With r²SCAN+rVV10 with HSE06 band edges, we obtain for P3121 GeO2(10-10) on Pbca HfO2(011) a valence band offset Ev(GeO2) − Ev(HfO2) of -0.64 eV and a conduction band offset Ec(GeO2) − Ec(HfO2) of -1.22 eV.
With r²SCAN+rVV10 with HSE06 band edges, we obtain for a film of Cmce Ba2PdF6(100) on Fm-3m MgSe(100) a valence band offset Ev(Ba2PdF6) − Ev(MgSe) of -2.74 eV and a conduction band offset Ec(Ba2PdF6) − Ec(MgSe) of -1.26 eV.